Simulation summary

## BaPdPtGa [R3m]
r2SCAN results
modulus of elasticity in shear: 23.2 GPa
Young's modulus: 62.2 GPa
Poisson ratio: 0.34
density ρ: 8.95 g/cm^3
bulk modulus −V(∂P/∂V): 64.6 GPa
universal anisotropy index (5G_V/G_R + K_V/K_R − 6): 0.54

## La₈AsSe₄S₃ [R-3m]
r2SCAN+rVV10 results
T_lum (film thickness 10 nm): 78 %
width of the energy range where the principal components of Re ε differ in sign: 0.00 eV
mean ε2 over 800–2500 nm (interband only, no Drude term): 15

## Ca₂NbVO₆ [P-1]
r2SCAN+U results
average electron effective mass: 0.85 mₑ

## BaRhIrSi₂ [I-4m2]
r2SCAN results
Ba 5d contribution to N(E_F) in states per eV per Ba atom: 0.19
Rh 4d contribution to N(E_F) in states per eV per Rh atom: 0.16
Ir 5d contribution to N(E_F) in states per eV per Ir atom: 0.16
Si 3p contribution to N(E_F) in states per eV per Si atom: 0.19

## CrGeSe3 [R-3]
Boltzmann equation in r2SCAN+rVV10 results
remark: without scattering by spins
κ_lat anisotropy (most conductive over least conductive direction) at T = 300 K in r2SCAN with a dispersion correction: 9.5
lattice thermal conductivity along the least conductive direction at 300 K (BTE, r2SCAN): 2.04 W/(m·K)
orientation-averaged phonon thermal conductivity at 300 K from r²SCAN Boltzmann transport calculations: 13.53 W/(m·K)

## La₂AgZn₅ [Cmcm]
r2SCAN results
CIELAB lightness L*: 81
a*: 1
CIELAB yellow-blue coordinate b*: 1
metric chroma C*_ab: 2

## Fe₄InSb₁₂ [Im-3]
r2SCAN results
max. atomic-sphere spin moment m_s: 1.71 μB
E(best non-AM order) − E(best AM order): -17 meV per magnetic atom

## copper sulfate [P2₁/m], 2D sheet, 2 layers thick
r2SCAN+D4 results
remark: not the ground state
cleaving energy: 0.27 J/m²

## DyOsB4 [Pbam]
r2SCAN results
imaginary part of the interband dielectric function at 3 eV: 13
imaginary part of the interband dielectric function at 5 eV: 12

## alpha-Eu₂GeS₄
r2SCAN results
absolute difference between majority- and minority-spin VBM energies: 2.44 eV
absolute difference between majority- and minority-spin CBM energies: 0.26 eV

## VMn₂Ge [P4/mmm], (100) in-plane biaxial strain of +1.2%
PBEsol+DMFT results
largest long-lived d-shell local moment in the paramagnetic state: 0.570 μB
largest instantaneous d-shell magnetic moment: 1.992 μB
quasiparticle mass enhancement: 1.709

## Ta₂PdSi₂ [Immm]
HSE03 results
lowest zone-centre optic mode frequency (negative when imaginary): 76.72 1/cm